First-principles data

## V2MoN3 (R-3m)
DFT-PBE results
cell volume (hexagonal axes, 18 atoms): 163.3 Å³

## CuAl2-type CuIn2
DFT-HSE06 results
cell volume (Z = 4): 239.2 Å³